DFT results

* CaSi2O5 (P-1), Ca migration by the vacancy mechanism, charge: 2, path: the easiest that leads in all three directions: r2SCAN on a learned potential's paths 3D migration barrier 5.07 eV
* BeZnSn2As4 (I-42m): r2SCAN c$_{v}$ at 298 K 0.297 J/(g K)
* MgHf$_{3}$N$_{4}$ (Pm$\bar{3}$m), shear strain of +1.2% between the [001] and [110] directions: HSE06 lowest optical-branch frequency at the BZ center (negative for an imaginary mode) 143.2 1/cm
* CoNi7Ge4 (Pm), neutral Ni vacancy (site 3 of 7), 24-atom cell, from the pure elements: PET-OMat-S (machine-learned potential) energy of formation 0.59 eV